Calculated properties

DFT-r2SCAN predicts that monoclinic Sr$_{2}$PtGe$_{2}$ (space group C2/m) has a density of states at the Fermi level with spin-orbit coupling of 0.44 per eV per atom. DFT-r2SCAN gives rhombohedral Sc$_{3}$Hf$_{5}$P$_{8}$ (space group R$\bar{3}$m) a density of states at the Fermi level with spin-orbit coupling of 0.36 per eV per atom and a cohesive energy E$_{c}$ including the spin-orbit interaction of 5.85 eV/atom. DFT-r2SCAN gives Ra2PdO4 (space group I4/mmm) a density of states at the Fermi level with spin-orbit coupling of 0.47 per eV per atom. r²SCAN+rVV10 predicts that AgGeTe2 (space group Pmn21) has a density of states at the Fermi level with spin-orbit coupling of 0.42 per eV per atom. DFT-r2SCAN predicts that Sr2Rh3AuSn4 (space group P-4m2) has a density of states at the Fermi level with spin-orbit coupling of 0.57 per eV per atom. DFT-r2SCAN predicts that rhombohedral LaNb$_{6}$Sn$_{5}$ (space group R$\bar{3}$m) has a density of states at the Fermi level with spin-orbit coupling of 0.43 per eV per atom. r²SCAN+rVV10 gives ZrTeS (space group C2/m) a density of states at the Fermi level with spin-orbit coupling of 0.06 per eV per atom. DFT-r2SCAN predicts that TaFe4Ru (space group F-43m) has a density of states at the Fermi level with spin-orbit coupling of 0.78 per eV per atom and a cohesive energy E$_{c}$ including the spin-orbit interaction of 5.40 eV/atom. DFT-r2SCAN predicts that tetragonal ZrPt$_{12}$In$_{3}$ (space group P4/mmm) has a density of states at the Fermi level with spin-orbit coupling of 0.56 per eV per atom. DFT-r2SCAN predicts that tetragonal Mg$_{4}$PtZn$_{3}$ (space group P4/mmm) has a density of states at the Fermi level with spin-orbit coupling of 0.31 per eV per atom and a cohesive energy E$_{c}$ including the spin-orbit interaction of 2.33 eV/atom. DFT-r2SCAN predicts that PtTl2 (space group I4/mcm) has a density of states at the Fermi level with spin-orbit coupling of 0.37 per eV per atom. DFT-r2SCAN predicts that tetragonal SrCrIrP$_{2}$ (space group I$\bar{4}$m2) has a density of states at the Fermi level with spin-orbit coupling of 0.35 per eV per atom.